Calculated properties

Q: What does r2SCAN meta-GGA give for In3AlP4 (space group P-43m)?
A: The r2SCAN λ_ep at a hole doping of 0.1 h⁺/atom is 0.30, the logarithmic average phonon frequency ω_log at 0.1 holes per atom in r2SCAN is 16.3 meV, the superconducting critical temperature T_c at a hole doping of 0.1 per atom (anisotropic theory, r2SCAN) is 0.0 K and the r2SCAN-calculated critical temperature for superconductivity at a hole doping level of 0.1 per atom is 0.0 K.